Simulation summary

crystal	symmetry	system	theory	remark	result
Y-Hf-Al-O-N glass (cation ratio Y:Hf:Al = 61:23:16, N/(N+O) = 0.35)	-	-	r²SCAN	a learned potential made the glass	static dielectric constant 18.9
N1 Ni2 W3	P4132	neutral N on the Ni site, 24-atom supercell, elemental reference states	MACE-MPA-0 (machine-learned potential)	-	formation energy 2.89 eV
Sr6AuSn2	P21/c	-	r²SCAN	-	field gradient Vzz (Sn) -8.57 ×10²¹ V/m²; field gradient's asymmetry (Sn) 0.43
AsSe	P212121	-	r2SCAN+rVV10 shifted to the HSE06 gap	-	theoretical onset above band gap 0.42 eV; onset of direct absorption at 10 per μm 2.06 eV; direct absorption at 589 nm 13 per μm; efficiency of an ideal solar cell 0.5 μm thick by direct absorption 20.6 %
Al1 La3 Se6	Cmc21	-	r2SCAN and r2SCAN+rVV10	-	static dielectric constant 13.0
lisiguangite (BiCuPtS3)	-	Pb on the Bi site	r2SCAN with HSE06 band edges	-	transition level above valence band (0/-1) 0.01 eV; transition level below conduction band (0/-1) 1.26 eV
Ba2YScS5	Cmc21	-	r2SCAN+rVV10	-	rms displacement at 298 K (Sc, a) 0.085 Å; rms displacement at 298 K (Sc, b) 0.102 Å; rms displacement at 298 K (Sc, c) 0.105 Å; rms displacement at 298 K (S, a) 0.096 Å; rms displacement at 298 K (S, b) 0.090 Å; rms displacement at 298 K (S, c) 0.103 Å
Sr3Y2O6	I4/mmm	holes	r2SCAN+SOC	-	highest power factor over relaxation time (300 K) 7.1 ×10¹⁰ W/(m K² s); highest power factor over relaxation time (600 K) 25 ×10¹⁰ W/(m K² s); highest power factor over relaxation time (900 K) 42 ×10¹⁰ W/(m K² s)
C5 Cl1 N5 S3	P21/c	-	r2SCAN+rVV10	-	formation energy 0.30 eV/atom
Co1 O6 Pb2 Te1	P-1	-	r2SCAN+U	-	electrons per atom (filled shells, Pb 6s) 1.9; band centre from the valence band top (filled shells, Pb 6s) -5.55 eV; electrons per atom (filled shells, Pb 6p) 0.9; band centre from the valence band top (filled shells, Pb 6p) -3.36 eV; electrons per atom (filled shells, Co 3d) 7.1; band centre from the valence band top (filled shells, Co 3d) -2.71 eV
Au1 N1 Sc2 Ti1	P4/mmm	-	r²SCAN	-	quadrupole coupling size (Ti) 60.3 MHz; highest NQR line (Ti) 12.9 MHz; field gradient Vzz (N) -0.45 ×10²¹ V/m²; field gradient's asymmetry (N) 0.00; quadrupole coupling size (N) 0.222 MHz; highest NQR line (N) 0.166 MHz
K1 O12 P4 Sm1	C2/c	for T = 300 K	r²SCAN	-	frequency below which heat is carried (50%) 59 cm-1; frequency below which heat is carried (90%) 463 cm-1